DFT results

hexagonal BaLa<sub>2</sub>Cu<sub>6</sub> (No. 191)
functional: r²SCAN
volume of the conventional unit cell: 195.7 Å³
number of formula units Z: 1
volume per atom: 21.74 Å³

orthorhombic tin antimonide (No. 53)
functional: GGA-PBE
volume of the conventional unit cell: 237.1 Å³
number of formula units Z: 4

PbGe3Si8 (P3m1)
functional: GFN1-xTB (tight binding)
volume of the conventional unit cell (12 atoms): 287.8 Å³

L12 tantalum trialuminide
functional: GGA-PBE
volume of the conventional unit cell (4 atoms): 63.92 Å³
volume per atom: 15.98 Å³

monoclinic InGa<sub>3</sub>Al<sub>2</sub>N<sub>6</sub> (No. 8)
functional: WC
volume of the conventional unit cell (24 atoms): 284.4 Å³

trigonal AgZr (No. 164)
functional: r²SCAN
volume of the conventional unit cell: 81.05 Å³
number of formula units Z: 2

orthorhombic BaCaSi<sub>4</sub> (No. 20)
functional: HISS
volume of the conventional unit cell: 557.0 Å³
number of formula units Z: 4

monoclinic Sc<sub>2</sub>InYN<sub>4</sub> (No. 10)
functional: SG4
volume of the conventional unit cell (Z = 1): 98.36 Å³

TcCoGa (I4mm)
functional: r²SCAN
volume of the conventional unit cell: 76.26 Å³
number of atoms in the cell: 6

cubic perovskite calcium stannate
functional: GGA-PBE
volume of the conventional unit cell: 67.24 Å³
number of atoms in the cell: 5
volume per atom: 13.45 Å³

orthorhombic GeSnO<sub>4</sub> (No. 65)
functional: GGA-PBE
volume of the conventional unit cell: 133.2 Å³
number of formula units Z: 2

trigonal dicopper tin trisulfide (No. 164)
functional: PET-MAD-S 1.6 (machine-learned potential)
volume of the conventional unit cell (6 atoms): 101.5 Å³

cubic NbNi<sub>5</sub> (No. 216)
functional: r²SCAN
volume of the conventional unit cell: 278.2 Å³
number of formula units Z: 4
volume per atom: 11.59 Å³

cubic Fr<sub>2</sub>KYF<sub>6</sub> (No. 225)
functional: r²SCAN
volume of the conventional unit cell: 859.2 Å³
number of atoms in the cell: 40
volume per atom: 21.48 Å³

Nb2Cu (P63/mmc)
functional: PET-OMat-S (machine-learned potential)
volume of the conventional unit cell (Z = 2): 97.79 Å³

rhombohedral Sc<sub>4</sub>C<sub>2</sub>PI (No. 166)
functional: r²SCAN+rVV10
volume of the conventional unit cell (hexagonal axes): 415.2 Å³
number of formula units Z: 3

rhombohedral strontium fluoroiodide (No. 166)
functional: HSEsol
volume of the conventional unit cell (hexagonal axes): 527.0 Å³
number of atoms in the cell: 18

monoclinic K<sub>3</sub>NaN<sub>4</sub>Cl<sub>2</sub> (No. 8)
functional: GGA-PBEsol
volume of the conventional unit cell: 427.8 Å³
number of formula units Z: 2

Pb₂HfNbO₆ (P4/mmm, no. 123)
functional: SevenNet-l3i5 (machine-learned potential)
volume of the conventional unit cell (10 atoms): 141.7 Å³

orthorhombic Y<sub>6</sub>Au<sub>4</sub>AlGa (No. 47)
functional: PET-OMat-S (machine-learned potential)
volume of the conventional unit cell: 280.0 Å³
number of atoms in the cell: 12

tetragonal SnPb<sub>2</sub>Si<sub>13</sub> (No. 111)
functional: PET-MAD-S 1.6 (machine-learned potential)
volume of the conventional unit cell: 370.7 Å³
number of formula units Z: 1

monoclinic Sc<sub>3</sub>SiSe<sub>2</sub> (No. 15)
functional: r²SCAN
volume of the conventional unit cell (24 atoms): 491.8 Å³

alpha-cristobalite silica
functional: PET-MAD-S 1.6 (machine-learned potential)
volume of the conventional unit cell (12 atoms): 172.4 Å³
volume per atom: 14.37 Å³

tetragonal ZrCu<sub>2</sub>Sn<sub>2</sub> (No. 139)
functional: MACE-MPA-0 (machine-learned potential)
volume of the conventional unit cell: 191.3 Å³
number of atoms in the cell: 10

cubic Cu<sub>3</sub>TiSe<sub>4</sub> (No. 215)
functional: r²SCAN
volume of the conventional unit cell: 178.2 Å³
number of atoms in the cell: 8
volume per atom: 22.28 Å³

Ni7Co (R-3m)
functional: SevenNet-0 (machine-learned potential)
volume of the conventional unit cell (hexagonal axes, 24 atoms): 262.6 Å³

tetragonal MgZrN<sub>2</sub> (No. 141)
functional: r²SCAN
volume of the conventional unit cell (16 atoms): 183.0 Å³

rhombohedral Ca<sub>3</sub>MoP<sub>3</sub> (No. 148)
functional: r²SCAN
volume of the conventional unit cell (hexagonal axes): 1070 Å³
number of atoms in the cell: 42
volume per atom: 25.48 Å³

orthorhombic Sr<sub>2</sub>Pb (No. 62)
functional: r²SCAN
volume of the conventional unit cell: 949.4 Å³
number of atoms in the cell: 24
volume per atom: 39.56 Å³

rhombohedral VWCN (No. 160)
functional: GGA-PBEsol
volume of the conventional unit cell (hexagonal axes, Z = 3): 115.5 Å³
volume per atom: 9.625 Å³

orthorhombic AlB<sub>7</sub>N<sub>8</sub> (No. 42)
functional: r²SCAN+D3(BJ)
volume of the conventional unit cell (64 atoms): 598.3 Å³

monoclinic VAu<sub>4</sub> (No. 12)
functional: GGA-PBEsol
volume of the conventional unit cell (Z = 2): 163.7 Å³